Calculated properties

With r2SCAN meta-GGA, we obtain for BaO8Pd4 [R-3m, rhombohedral] a modulus of rigidity of 33.0 GPa, an elastic modulus (E) of 87.2 GPa, a Poisson's ratio (μ) of 0.32, a ρ_calc of 5.41 g/cc, an inverse volume compressibility of 76.3 GPa and a universal anisotropy factor A_U of 2.5.